DFT results

compound & space group & system & method & result \\
\hline
rhombohedral In$_{2}$Ta$_{3}$Te$_{6}$ & R32, No. 155 & - & r2SCAN+rVV10 & formation energy -0.32 eV/atom \\
Sr3(SeO3)2I2 & C2 & - & r²SCAN & field gradient Vzz (Se) -35.7 ×10²¹ V/m²; field gradient's asymmetry (Se) 0.16; field gradient Vzz (I) 9.74 ×10²¹ V/m²; field gradient's asymmetry (I) 0.61; quadrupole coupling size (I) 162 MHz; highest NQR line (I) 45.7 MHz \\
orthorhombic Mn$_{2}$UPuO$_{8}$ & Cmmm, No. 65 & - & r2SCAN+U & site moments (Mn) 3.72 μB; site moments (U) 0.22 μB; site moments (Pu) 2.84 μB \\
Mo3Ru & P4/mmm & on the lattice of Ta3Ru & LDA & density of states within about 0.2 eV of the Fermi level 1.269 states/eV per atom; mean Fermi velocity 3.151 10⁵ m/s \\
tetragonal Sc$_{2}$RuSi$_{2}$ & P4/mbm, No. 127 & - & r²SCAN & mean interband ε2 from 800 to 2500 nm 21 \\
RbAgSO4 & P31c & - & r²SCAN & electron density of states mass 0.58 m_e; effective density of conduction states at 300 K 1.1e+19 per cm³; distance to the next conduction band 0.95 eV; hole mass 4.1 m_e; hole density of states mass 14 m_e; effective density of valence states at 300 K 1.4e+21 per cm³ \\
FeSi-type RhSn & - & - & r²SCAN & mean Bader charge (Rh) -0.63 e; mean Bader charge (Sn) 0.63 e \\
tetragonal Y$_{2}$MnCu$_{3}$Ga$_{4}$ & P$\bar{4}$m2, No. 115 & - & r²SCAN & bulk modulus 98 GPa \\